DFT results

H-phase Ti₂AlN by DFT (r2SCAN) → conventional cell volume 104.5 Å³, number of atoms in the cell 8
S1 Sn1 [P2₁3] by DFT (r2SCAN) → conventional cell volume (Z = 4) 221.0 Å³
In1 Ni5 [C2/m] by hybrid DFT (HSE06) (remark: doubtful: the cell isn't fully relaxed) → conventional cell volume 155.8 Å³, number of atoms in the cell 12, volume per atom 12.98 Å³
alpha-Bi₂Se₃ by r2SCAN+rVV10 → conventional cell volume (hexagonal axes, 15 atoms) 436.4 Å³
Ra(N3)2 [C2/m] by DFT (r2SCAN) → conventional cell volume 227.8 Å³, number of atoms in the cell 14, volume per atom 16.27 Å³
BeHgGe2As4 [I-4] by DFT (PBEsol) → conventional cell volume (16 atoms) 356.5 Å³
Al6 Cr1 Fe1 Hf3 Zr1 [P3m1] by DFT (r2SCAN) → conventional cell volume 203.3 Å³, number of atoms in the cell 12, volume per atom 16.94 Å³
Lu2ZnSe4 [R-3m] by DFT (r2SCAN) → conventional cell volume (hexagonal axes) 3250 Å³, number of formula units Z 18
B4 Cs1 O10 Tl3 Zn2 [P1̄] by DFT (r2SCAN) → conventional cell volume 641.6 Å³, number of formula units Z 2
MnFePd3Ni3 [P-4m2] by PET-OMat-S (machine-learned potential) → conventional cell volume 104.4 Å³, number of formula units Z 1
As2 Ga5 N2 Sb1 [P1] by MACE-MPA-0 (machine-learned potential) → conventional cell volume (Z = 1) 191.5 Å³
Co1 Cu1 Ga2 Ni1 [P3m1] by DFT (r2SCAN) → conventional cell volume (5 atoms) 65.27 Å³, volume per atom 13.05 Å³